cubic Mn2FeSn (F-43m, no. 216) by r2SCAN meta-GGA (remark: another spin order may be lower) -> magnetic moment per formula unit 9.27 μB
cubic K2UTcO6 (Fm-3m, no. 225) by r2SCAN+U -> net magnetic moment 0.00 μB per formula unit
tetragonal Ta2Se (P4/nmm, no. 129) by optB86b-vdW -> net magnetisation per formula unit 0.00 μB
orthorhombic In4Ta4MoSe10 (Amm2, no. 38) by rev-vdW-DF2 -> net magnetic moment 0.00 μB per formula unit
orthorhombic RuNbO4 (Cmmm, no. 65) by r2SCAN meta-GGA -> net moment per formula unit 0.00 μB
ScTaCo4Ga2 (P-6m2) by DFT-LDA -> total spin moment 0.33 μB/formula unit
hexagonal Hf3RhMn2Al3 (P-62m, no. 189) by GGA-PBEsol (remark: another spin order may be lower) -> net magnetic moment 2.54 μB per formula unit
orthorhombic ClF3 (chlorine trifluoride) (Pnma, no. 62) by r2SCAN+rVV10 -> total magnetic moment 0.00 μB/formula unit
Ca2Tb3Si3 (P63/mcm) by GGA-PBEsol (remark: 4f moments left out) -> total magnetization 0.25 μB per formula unit
tetragonal TiPd3Cd2H (P4/mmm, no. 123) by r2SCAN meta-GGA -> net magnetic moment 1.09 μB per formula unit
tetragonal Al2WO6 (P4_2/mnm, no. 136) by r2SCAN+U -> net moment per formula unit 0.00 μB
Lu4Pt3Si (Pmn21) by r2SCAN meta-GGA -> total spin moment 0.00 μB per formula unit
orthorhombic Cs2BeCl4 (Pnma, no. 62) by r2SCAN0 -> net moment per formula unit 0.00 μB
Pd3Te4 (R-3m) by vdW-DF-cx -> magnetic moment 0.00 μB/formula unit
tetragonal Cr2Pd4AgAu (I4/mmm, no. 139) by optB86b-vdW (remark: another spin order may be lower) -> magnetic moment 6.89 μB/formula unit
LaGdNi4Ga2 (P-6m2) by HSE06 hybrid DFT (remark: another spin order may be lower) -> total spin moment 7.33 μB per formula unit
orthorhombic YIrGa2 (Cmcm, no. 63) by GGA-PBE -> net moment per formula unit 0.00 μB
WB2O6 (P21212) by r2SCAN+U+rVV10 -> net moment per formula unit 0.00 μB
orthorhombic Hf3Zr3N8 (Pmmn, no. 59) by HSE06 hybrid DFT -> net magnetisation per formula unit 0.00 μB
tetragonal PdNiV (P4/nmm, no. 129) by r2SCAN meta-GGA (remark: another spin order may be lower) -> total spin moment 1.47 μB/formula unit
cubic Li2InSb (Fm-3m, no. 225) by r2SCAN+rVV10 -> net moment per formula unit 0.00 μB
orthorhombic HgGeS (Pmmn, no. 59) by r2SCAN+rVV10 -> net moment per formula unit 0.00 μB
monoclinic HgCdO2 (C2/m, no. 12) by r2SCAN+rVV10 -> total spin moment per formula unit 0.00 μB
Mn2HF3 (P4/nmm) by r2SCAN+U -> magnetic moment 0.00 μB per formula unit
TbRh2Ge2 (I4/mmm) by GGA-PBEsol (remark: other calculations of this phase find no net moment) -> total magnetic moment 5.93 μB/formula unit
MnI2 (P-3m1) by r2SCAN meta-GGA (remark: not the ground state) -> magnetic moment 5.00 μB per formula unit
tetragonal Ta4Rh7Pt9 (P4/mmm, no. 123) by r2SCAN meta-GGA (remark: the magnetic order is undecided) -> total magnetic moment 0.44 μB/formula unit
full-Heusler Sr2AuBi by GGA-PBE -> net magnetic moment 0.00 μB per formula unit
L10 NiPt by LDA (VWN) -> magnetic moment 0.97 μB/formula unit
tetragonal Li2TaNbRh2In2 (I-42d, no. 122) by HSEsol -> total spin moment 0.00 μB per formula unit
tetragonal BaZrO2Te (P4mm, no. 99) by r2SCAN meta-GGA -> total magnetization 0.00 μB per formula unit
pyrite-type manganese ditelluride (Pa-3, no. 205) by DFT-LDA (remark: other calculations of this phase find no net moment) -> magnetic moment per formula unit 4.28 μB